Simulation summary

We ran PBEsol on Al2S3 (R-3, rhombohedral) and found that its unit-cell volume (hexagonal axes, Z = 6) is 523.7 Å³.
When Hg2BeS2Se (I-4m2, tetragonal) is calculated with PBEsol, the unit-cell volume is 265.4 Å³ and the number of formula units Z is 2.
When TiAl (Fd-3m, cubic) is calculated with HSE06 (remark: doubtful), the unit-cell volume (16 atoms) is 263.0 Å³ and the volume per atom is 16.43 Å³.
When Rb2NaKH4 (Cmmm) is calculated with HSE06, the unit-cell volume (16 atoms) is 372.5 Å³.
When Zn3S2Se (I-4m2, tetragonal) is calculated with PET-MAD-S 1.6 (machine-learned potential), the unit-cell volume is 247.2 Å³ and the number of atoms in the cell is 12.
When LiGdS2 (R-3m, rhombohedral) is calculated with r2SCAN, the unit-cell volume (hexagonal axes) is 251.3 Å³, the number of atoms in the cell is 12 and the volume per atom is 20.94 Å³.
When Rh3InPbS2 (R-3m) is calculated with r2SCAN, the unit-cell volume (hexagonal axes) is 386.4 Å³ and the number of formula units Z is 3.
We ran r2SCAN on double perovskite Sr2AlSbO6 and found that its unit-cell volume (Z = 4) is 470.0 Å³ and its volume per atom is 11.75 Å³.
We ran PBE on YSb (Immm, orthorhombic) and found that its unit-cell volume (Z = 2) is 119.4 Å³.
We ran HSE06 on Sr2AlH7 (C2/c, monoclinic) and found that its unit-cell volume is 953.6 Å³ and its number of atoms in the cell is 80.
We ran HSE06 on MgAuZn2Se4 (I-42m, tetragonal) and found that its unit-cell volume is 391.8 Å³ and its number of atoms in the cell is 16.
When BaSn4Te5 (R-3m, rhombohedral) is calculated with r2SCAN, the unit-cell volume (hexagonal axes) is 1040 Å³, the number of atoms in the cell is 30 and the volume per atom is 34.67 Å³.
When Li2AgF3 (P-3m1, trigonal) is calculated with PBEsol, the unit-cell volume is 59.27 Å³ and the number of formula units Z is 1.
When CoCuAl (I4mm, tetragonal) is calculated with revTPSS, the unit-cell volume (Z = 2) is 68.87 Å³ and the volume per atom is 11.48 Å³.
We ran r2SCAN on Fe8Co2Ge (C2/m, monoclinic) and found that its unit-cell volume (Z = 2) is 259.2 Å³ and its volume per atom is 11.78 Å³.
When Pb2FeAsO6 (Fm-3m) is calculated with r2SCAN (remark: not the ground state), the unit-cell volume (Z = 4) is 469.0 Å³ and the volume per atom is 11.72 Å³.
When Cd5Al2Te8 (I-4m2, tetragonal) is calculated with r2SCAN+rVV10, the unit-cell volume (30 atoms) is 998.4 Å³.
When W2Nb (Fmmm, orthorhombic) is calculated with PET-OMat-S (machine-learned potential), the unit-cell volume is 201.3 Å³ and the number of atoms in the cell is 12.
We ran r2SCAN on Mg5ZnO6 (P-3m1, trigonal) and found that its unit-cell volume is 111.9 Å³, its number of formula units Z is 1 and its volume per atom is 9.322 Å³.
When Ba2VO3H (Immm, orthorhombic) is calculated with PBEsol (remark: doubtful: it relaxed to a cell whose proportions differ from the given one's by over 8%), the unit-cell volume is 201.5 Å³, the number of formula units Z is 2 and the volume per atom is 14.39 Å³.
We ran r2SCAN on LaMg4Ga2 (Cmmm, orthorhombic) and found that its unit-cell volume is 320.0 Å³ and its number of formula units Z is 2.
We ran PET-MAD-S 1.6 (machine-learned potential) on Nb2InC MAX phase (P6_3/mmc, hexagonal) and found that its unit-cell volume is 127.2 Å³, its number of formula units Z is 2 and its volume per atom is 15.90 Å³.
We ran CHGNet 0.3.0 (machine-learned potential) on bcc Nb and found that its unit-cell volume is 36.93 Å³ and its number of atoms in the cell is 2.
We ran r2SCAN+rVV10 on PbGeTe2 (R3m, rhombohedral) and found that its unit-cell volume (hexagonal axes, 12 atoms) is 365.4 Å³.
We ran CHGNet 0.3.0 (machine-learned potential) on Ta2O5 (Cmmm, orthorhombic) and found that its unit-cell volume is 198.0 Å³ and its number of atoms in the cell is 14.
When greenockite (CdS) is calculated with LDA+U, the unit-cell volume is 96.40 Å³ and the number of formula units Z is 2.
When Cs2MnS2 (Ibam, orthorhombic) is calculated with PBEsol, the unit-cell volume (Z = 4) is 633.8 Å³.
When AgZnBi (C2/m, monoclinic) is calculated with MACE-MPA-0 (machine-learned potential), the unit-cell volume is 279.5 Å³ and the number of formula units Z is 4.
We ran r2SCAN+rVV10 on Cs3Bi2I6Cl3 (P-3m1, trigonal) and found that its unit-cell volume (14 atoms) is 583.2 Å³.
When Rb2CaZn2S4 (C2/m) is calculated with r2SCAN+D4, the unit-cell volume (Z = 2) is 445.5 Å³ and the volume per atom is 24.75 Å³.
We ran r2SCAN+D3(BJ)-ATM on Au2GaAlO4 (Pmma) and found that its unit-cell volume is 184.1 Å³ and its number of formula units Z is 2.
When ScTiCo4Ga6 (Amm2, orthorhombic) is calculated with SCAN+rVV10, the unit-cell volume is 332.2 Å³ and the number of formula units Z is 2.